crystal; symmetry; method; remark; result
YCuOSe; P4/nmm; r2SCAN+SOC; -; thermoelectric power of the undoped crystal at 900 K -595 μV/K
MgPtAu2O4; P2/m; r2SCAN+SOC; The undoped crystal's own electrons and holes change the coefficient by 10 μV/K or more up to 10¹⁹ per cm³ at 300 K, up to 10¹⁹ at 600 K and up to 10²⁰ at 900 K, and the second set's often at heavier doping and lower temperature too. Those values hang on the gap, and on giving electrons and holes the same relaxation time. r2SCAN usually makes a gap too narrow. HSE06 gives these bands a gap of 0.75 eV; "undoped thermopower at 300 K with ∇T along the direction of best electrical conduction 121 μV/K; undoped thermopower at 600 K with ∇T along the direction of best electrical conduction 83 μV/K; undoped thermopower at 900 K with ∇T along the direction of best electrical conduction 61 μV/K; undoped Seebeck coefficient along the second-best conducting direction at 300 K 30 μV/K; undoped Seebeck coefficient along the second-best conducting direction at 600 K -2 μV/K; undoped Seebeck coefficient along the second-best conducting direction at 900 K -8 μV/K"
IrSiS; P21/c; HSE06+SOC; -; "undoped thermopower at 900 K with ∇T along the direction of best electrical conduction 216 μV/K; undoped Seebeck coefficient along the second-best conducting direction at 900 K 411 μV/K; Seebeck coeff. (intrinsic, 3rd most conductive direction, 900 K) 438 μV/K"
ordered Mg0.5Hg0.5S; R3m; r2SCAN+SOC; The undoped crystal's own electrons and holes change the coefficient by 10 μV/K or more up to 10¹⁸ per cm³ at 900 K, and the second set's often at heavier doping and lower temperature too. Those values hang on the gap, and on giving electrons and holes the same relaxation time. r2SCAN usually makes a gap too narrow. HSE06 gives these bands a gap of 1.68 eV; "thermoelectric power of the undoped crystal at 600 K -656 μV/K; thermoelectric power of the undoped crystal at 900 K -428 μV/K"
BaCa2As2; P-3m1; r2SCAN+SOC; -; "Seebeck tensor component Saa at 900 K without doping -804 μV/K; intrinsic Scc(900 K) -865 μV/K"
TiAsTe; Immm; HSE06+SOC; -; "Seebeck tensor component Saa at 300 K without doping 12 μV/K; Seebeck tensor component Saa at 600 K without doping 10 μV/K; Seebeck tensor component Saa at 900 K without doping 6 μV/K; Seebeck coefficient along b at zero doping and T = 300 K 2 μV/K; Seebeck coefficient along b at zero doping and T = 600 K -1 μV/K; Seebeck coefficient along b at zero doping and T = 900 K -30 μV/K"
Ca6Ge2NF; Fm-3m; r2SCAN+SOC; The undoped crystal's own electrons and holes change the coefficient by 10 μV/K or more up to 10¹⁸ per cm³ at 600 K and up to 10¹⁹ at 900 K, and the second set's often at heavier doping and lower temperature too. Those values hang on the gap, and on giving electrons and holes the same relaxation time. r2SCAN usually makes a gap too narrow. HSE06 gives these bands a gap of 0.66 eV; "thermoelectric power of the undoped crystal at 300 K -15 μV/K; thermoelectric power of the undoped crystal at 600 K 17 μV/K; thermoelectric power of the undoped crystal at 900 K 32 μV/K"
Ga3AsTeSe2; Cm; r2SCAN+SOC; The undoped crystal's own electrons and holes change the coefficient by 10 μV/K or more up to 10¹⁸ per cm³ at 600 K and up to 10¹⁹ at 900 K, and the second set's often at heavier doping and lower temperature too. Those values, of which some even have their sign reversed, hang on the gap, and on giving electrons and holes the same relaxation time. r2SCAN usually makes a gap too narrow. HSE06 gives these bands a gap of 0.85 eV; "undoped thermopower at 600 K with ∇T along the direction of best electrical conduction -74 μV/K; undoped thermopower at 900 K with ∇T along the direction of best electrical conduction -66 μV/K; undoped Seebeck coefficient along the second-best conducting direction at 300 K -554 μV/K; undoped Seebeck coefficient along the second-best conducting direction at 600 K -316 μV/K; undoped Seebeck coefficient along the second-best conducting direction at 900 K -243 μV/K"
Bi2Sn3Se6; R-3m; r2SCAN+SOC; The undoped crystal's own electrons and holes change the coefficient by 10 μV/K or more up to 10¹⁹ per cm³ at 300 K, up to 10²⁰ at 600 K and up to 10²⁰ at 900 K, and the second set's often at heavier doping and lower temperature too. Those values hang on the overlap, and on giving electrons and holes the same relaxation time. r2SCAN can close a real gap. HSE06 gives these bands a gap of 0.06 eV; "Seebeck tensor component Saa at 300 K without doping 62 μV/K; Seebeck tensor component Saa at 600 K without doping 68 μV/K; Seebeck tensor component Saa at 900 K without doping 59 μV/K"
CdZnGe2As4; I-4; r2SCAN+SOC; The undoped crystal's own electrons and holes change the coefficient by 10 μV/K or more up to 10¹⁹ per cm³ at 600 K and up to 10¹⁹ at 900 K, and the second set's often at heavier doping and lower temperature too. Those values, of which some even have their sign reversed, hang on the gap, and on giving electrons and holes the same relaxation time. r2SCAN usually makes a gap too narrow. HSE06 gives these bands a gap of 0.69 eV; "Seebeck tensor component Saa at 300 K without doping -348 μV/K; Seebeck tensor component Saa at 600 K without doping -170 μV/K; Seebeck tensor component Saa at 900 K without doping -119 μV/K; intrinsic Scc(300 K) -337 μV/K; intrinsic Scc(600 K) -168 μV/K; intrinsic Scc(900 K) -112 μV/K"
TlAgS; Pnma; HSE06+SOC; -; "Seebeck tensor component Saa at 600 K without doping -671 μV/K; Seebeck tensor component Saa at 900 K without doping -546 μV/K; Seebeck coefficient along b at zero doping and T = 600 K -285 μV/K; Seebeck coefficient along b at zero doping and T = 900 K -160 μV/K; intrinsic Scc(900 K) 45 μV/K"
Y3Ag3SnS8; R-3m; HSE06+SOC; -; "Seebeck tensor component Saa at 600 K without doping -350 μV/K; Seebeck tensor component Saa at 900 K without doping -249 μV/K; intrinsic Scc(600 K) 815 μV/K; intrinsic Scc(900 K) 655 μV/K"
AgSnSeF; P4/nmm; HSE06+SOC; -; "Seebeck tensor component Saa at 900 K without doping -35 μV/K; intrinsic Scc(900 K) -1000 μV/K"
Cd2Sn2Sb3As; C2; HSE06+SOC; -; "thermoelectric power of the undoped crystal at 300 K -93 μV/K; thermoelectric power of the undoped crystal at 600 K -74 μV/K; thermoelectric power of the undoped crystal at 900 K -70 μV/K"
ordered Hf0.75Zr0.25S2; R-3m; HSE06+SOC; -; "Seebeck tensor component Saa at 900 K without doping -445 μV/K; intrinsic Scc(900 K) 267 μV/K"
ordered MoSe1.5S0.5; P3m1; r2SCAN+SOC; The undoped crystal's own electrons and holes change the coefficient by 10 μV/K or more up to 10¹⁹ per cm³ at 900 K, and the second set's often at heavier doping and lower temperature too. Those values hang on the gap, and on giving electrons and holes the same relaxation time. r2SCAN usually makes a gap too narrow. HSE06 gives these bands a gap of 1.19 eV; "Seebeck tensor component Saa at 600 K without doping -172 μV/K; Seebeck tensor component Saa at 900 K without doping -82 μV/K; intrinsic Scc(900 K) -252 μV/K"